Computed values

compound	space group	case	method	result
Sr5Co intermetallic	Pnma	-	DFT (r2SCAN)	formation energy 0.18 eV/atom
Nb2MnRu3 intermetallic	P63/mmc	-	DFT (r2SCAN)	mean Bader basin volume (Nb) 14.5 Å³; mean Bader basin volume (Mn) 11.1 Å³; mean Bader basin volume (Ru) 16.8 Å³
Ta3N5	Cmcm	interstitial N	DD-RSH-CAM	transition level above valence band (+1/0) 1.28 eV; transition level below conduction band (+1/0) 1.07 eV; transition level above valence band (0/-1) 2.14 eV; transition level below conduction band (0/-1) 0.22 eV
Pt5In intermetallic	P-62m	-	DFT (PBEsol)	lowest optical phonon at the zone centre (negative if imaginary) 61.42 cm⁻¹